LaAs2 in Cc, La 3d core level, reference: fcc lanthanum, in space group 225 | r²SCAN | initial-state component of the XPS chemical shift -0.69 eV